DFT results

| crystal | symmetry | theory | heat capacity at constant pressure at 300 K by PBEsol [J/(mol K)] | experiment |
|---|---|---|---|---|
| Zr2SnC MAX phase | P63/mmc | PBEsol, quasi-harmonic to first order, at constant pressure, with the electrons' part, if any | 86.8 | - |
| rhombohedral Cu3Ge4As7 | #146 | PBEsol, quasi-harmonic to first order, at constant pressure, with the electrons' part, if any | 332 | - |
| trigonal InSnP | #156 | PBEsol, quasi-harmonic to first order, at constant pressure | 70.2 | - |
| hexagonal ZnZrN2 | #194 | PBEsol, quasi-harmonic to first order, at constant pressure | 78.0 | - |
| NaHoIn6 | P4/mmm | PBEsol, quasi-harmonic to first order, at constant pressure, with the electrons' part, if any | 207.2 | - |
| tetragonal SrOsSi3 | #107 | PBEsol, quasi-harmonic to first order, at constant pressure | 116.5 | - |
| rhombohedral Hf2BN | #166 | PBEsol, quasi-harmonic to first order, at constant pressure | 78.0 | - |
| cubic NdS | #225 | PBEsol, quasi-harmonic to first order, at constant pressure, with the electrons' part, if any | 47.8 | heat capacity 11.454 cal/(mol K) (293 K) |
| orthorhombic Zr3As2 | #62 | PBEsol, quasi-harmonic to first order, at constant pressure, with the electrons' part, if any | 120.0 | - |
| tetragonal ordered Mg0.4Hg0.4Cd0.2Pd | #123 | PBEsol, quasi-harmonic to first order, at constant pressure, with the electrons' part, if any | 49.6 | - |
| ThRhSi3 | I4mm | PBEsol, quasi-harmonic to first order, at constant pressure, with the electrons' part, if any | 114.0 | - |
| tetragonal YbAg2Si2 | #139 | PBEsol, quasi-harmonic to first order, at constant pressure, with the electrons' part, if any | 121.0 | - |
| KW2O6 | Fm-3m | PBEsol, quasi-harmonic to first order, at constant pressure, with the electrons' part, if any | 172.8 | - |
| hexagonal Pa2CuSi3 | #187 | PBEsol, quasi-harmonic to first order, at constant pressure | 141.0 | - |
| calcite LuBO3 | #167 | PBEsol, quasi-harmonic to first order, at constant pressure | 83.0 | - |
| tetragonal PtCu3Zn4 | #139 | PBEsol, quasi-harmonic to first order, at constant pressure | 199.2 | - |